Calculated properties

| crystal | symmetry | method | plasma energy [eV] | Fermi-surface rms average of vF [×10⁵ m/s] | resistivity–mean free path product (ρλ) [×10⁻¹⁶ Ω m²] | ωp,min [eV] | largest intraband plasma frequency [eV] | product of resistivity and electron mean free path along the most favourable axis [×10⁻¹⁶ Ω m²] |
|---|---|---|---|---|---|---|---|---|
| CLu2Te | P6_3/mmc | r2SCAN | 2.08 | 5.35 | 63.6 | 1.40 | 2.35 | 51.6 |
| Al3Ge2PdY3 | P-62m | r2SCAN | 3.03 | 4.45 | 25.3 | 2.67 | 3.19 | 22.7 |
| B6Mg2W | P6/mmm | r2SCAN | 4.58 | 6.63 | 16.3 | 2.90 | 6.78 | 7.56 |
| NbRh2Ti | P4/mmm | r2SCAN | 4.52 | 5.50 | 15.1 | 2.91 | 5.14 | 12.2 |